| formula | space group | functional | remark | result |
|---|---|---|---|---|
| tetragonal BaFeCoAs2 | #119 | r²SCAN | - | unit cell volume (10 atoms) 207.6 Å³; volume per atom 20.76 Å³ |
| tetragonal Mn6Ni2CN | #123 | GGA-PBE | - | unit cell volume (Z = 1) 112.7 Å³ |
| L12 Ni3Co | #221 | HSE12 | - | unit cell volume (4 atoms) 44.58 Å³; volume per atom 11.15 Å³ |
| hexagonal Ta4Ti3 | #191 | SevenNet-l3i5 (machine-learned potential) | - | unit cell volume 124.2 Å³; number of formula units Z 1 |
| hexagonal Cs2Te | #194 | PBEsol+D3(BJ) | - | unit cell volume 254.6 Å³; number of formula units Z 2 |
| tetragonal BaLa2ZnS5 | #140 | GGA-PBE | - | unit cell volume 882.0 Å³; number of formula units Z 4 |
| tetragonal KMoO(PO4)Cl | #129 | r2SCAN+U | - | unit cell volume (Z = 2) 306.7 Å³ |
| monoclinic Cu2P2O7 | #14 | PET-OMat-S (machine-learned potential) | - | unit cell volume (22 atoms) 248.8 Å³; volume per atom 11.31 Å³ |
| tetragonal AlZrIn6 | #123 | r²SCAN | - | unit cell volume (Z = 1) 183.0 Å³ |
| monoclinic ordered BiSbS0.5TeSe1.5 | #8 | PET-MAD-S 1.6+D3(BJ) (machine-learned potential) | - | unit cell volume 589.2 Å³; number of atoms in the cell 20 |
| tetragonal V2Pd3 | #139 | MACE-MPA-0 (machine-learned potential) | - | unit cell volume 145.7 Å³; number of atoms in the cell 10 |
| monoclinic FeCoPt4Ni3 | #8 | EAM (force field) | - | unit cell volume 224.0 Å³; number of formula units Z 2 |
| PbCu2O2 | C2/c | AM05 | - | unit cell volume (Z = 4) 296.6 Å³; volume per atom 14.83 Å³ |
| Sr2AuAs | R-3m | GGA-PBEsol | - | unit cell volume (hexagonal axes, Z = 3) 370.4 Å³ |
| Mo6Ni7 | R-3m | PET-OMat-S (machine-learned potential) | - | unit cell volume (hexagonal axes) 500.6 Å³; number of formula units Z 3 |
| orthorhombic Ta3O7F | #65 | r2SCAN+rVV10 | - | unit cell volume 263.8 Å³; number of formula units Z 2 |
| BaYbCo4O7 | Cc | r2SCAN+U+rVV10 | - | unit cell volume (52 atoms) 690.6 Å³ |
| Sr3CaN2Cl2 | Cm | r²SCAN | - | unit cell volume 352.0 Å³; number of atoms in the cell 16 |
| RbK2LaBr6 | R3 | r²SCAN | - | unit cell volume (hexagonal axes) 1253 Å³; number of atoms in the cell 30 |
| tetragonal CsBaFe4P4 | #123 | r²SCAN | - | unit cell volume 206.6 Å³; number of atoms in the cell 10 |
| tetragonal Hf4NbTe2 | #139 | r2SCAN+rVV10 | - | unit cell volume (14 atoms) 330.0 Å³ |
| hexagonal SrFe2O6 | #193 | PBEsol+U | not the ground state | unit cell volume (Z = 2) 222.3 Å³ |
| monoclinic InGaAl2N3Sb | #6 | PET-MAD-S 1.6 (machine-learned potential) | - | unit cell volume (8 atoms) 135.4 Å³ |
| rhombohedral Mg2B | #166 | GGA-PBEsol | - | unit cell volume (hexagonal axes) 283.0 Å³; number of formula units Z 6; volume per atom 15.72 Å³ |
| rhombohedral MgHfO3 | #148 | MACE-MPA-0 (machine-learned potential) | - | unit cell volume (hexagonal axes, 30 atoms) 354.3 Å³; volume per atom 11.81 Å³ |
| Ta2O5 | Cmmm | r²SCAN | - | unit cell volume 194.0 Å³; number of atoms in the cell 14 |
| rhombohedral LiAgH3 | #161 | PBE+D4 | - | unit cell volume (hexagonal axes, 30 atoms) 278.4 Å³ |
| tetragonal CsAgCoF6 | #76 | r²SCAN | - | unit cell volume (36 atoms) 609.5 Å³; volume per atom 16.93 Å³ |
| tetragonal Sr3HfRuO7 | #107 | GGA-PBE | - | unit cell volume (24 atoms) 341.6 Å³ |
| tetragonal YPt2Zn4 | #136 | r²SCAN | - | unit cell volume 234.2 Å³; number of atoms in the cell 14 |
| triclinic ordered Sn0.75Si0.25 | #1 | MACE-MPA-0 (machine-learned potential) | doubtful | unit cell volume 229.2 Å³; number of atoms in the cell 8 |
| tetragonal CaY2InC | #123 | rSCAN | - | unit cell volume (5 atoms) 121.9 Å³; volume per atom 24.38 Å³ |